DFT results

formula & space group & method & volume [Å³/atom] \\
\hline
Mg5CdS3Se3 & Pmm2 & PET-OMat-S (machine-learned potential) & 20 \\